Calculated properties

- PtAgCu2 (space group I4/mmm): EAM (force field) lowest zone-center optical phonon frequency (negative if imaginary) 109.2 1/cm
- Sn3MgO4 (space group Amm2), +3% shear strain between [010] and [100]: r2SCAN+rVV10 lowest zone-center optical phonon frequency (negative if imaginary) 84.48 1/cm
- ZrTe2 (space group Fd-3m): r2SCAN lowest zone-center optical phonon frequency (negative if imaginary) 56.66 1/cm
- Fe2Co3Sn (space group P-3m1): r2SCAN lowest zone-center optical phonon frequency (negative if imaginary) 161.7 1/cm
- Cd2HgZnS4 (space group Cm): r2SCAN lowest zone-center optical phonon frequency (negative if imaginary) 27.72 1/cm
- Zr3S3Se2Te (space group R3): rVV10 lowest zone-center optical phonon frequency (negative if imaginary) 63.42 1/cm
- VRu3O8 (space group Immm): PET-OMat-S (machine-learned potential) lowest zone-center optical phonon frequency (negative if imaginary) -50.74 1/cm
- orthorhombic LaGaO3, +3% shear strain between [001] and [010]: r2SCAN lowest zone-center optical phonon frequency (negative if imaginary) 65.05 1/cm
- CaZn3O4 (space group P-4m2): PBEsol lowest zone-center optical phonon frequency (negative if imaginary) 80.32 1/cm
- Tl2BiOF5 (space group I4mm), on the lattice of Cs2BiOF5: r2SCAN lowest zone-center optical phonon frequency (negative if imaginary) -50.61 1/cm
- HfInSe (space group P4/nmm): PBEsol lowest zone-center optical phonon frequency (negative if imaginary) 49.52 1/cm, ρab (phonon-limited, 300 K) 15.13 μΩ cm, c-axis electron-phonon resistivity at room temperature 126.6 μΩ cm, total EPC strength λ 0.406, electron mean free path (EMFP) at room temperature 8.654 nm
- Rb2InBiI6 (space group R3), at 4 GPa: r2SCAN lowest zone-center optical phonon frequency (negative if imaginary) 18.87 1/cm
- Cd2Gd (space group Fd-3m): SevenNet-0 (machine-learned potential) lowest zone-center optical phonon frequency (negative if imaginary) 30.30 1/cm
- NaHgSbO4 (space group I-4): PBEsol lowest zone-center optical phonon frequency (negative if imaginary) -42.39 1/cm
- Si4S7O (space group P1), on the lattice of Ge4S7O: r2SCAN lowest zone-center optical phonon frequency (negative if imaginary) 52.88 1/cm
- Mg3PCl3 (space group Pm): PET-OMat-S (machine-learned potential) lowest zone-center optical phonon frequency (negative if imaginary) 58.52 1/cm